DFT results

r2SCAN predicts that GdBi3V4O16 (#21) has an enthalpy of formation of -2.4 eV atom⁻¹. r2SCAN gives RuPtZnAl (#216) an enthalpy of formation of -0.7 eV atom⁻¹. SevenNet-l3i5 (machine-learned potential) predicts that TiPt2S3Se3 (P3m1) (remark: doubtful: it includes the strain energy of another functional's geometry) has an enthalpy of formation of -0.6 eV atom⁻¹. r2SCAN gives Co7Pb (#139) (remark: doubtful) an enthalpy of formation of 0.2 eV atom⁻¹.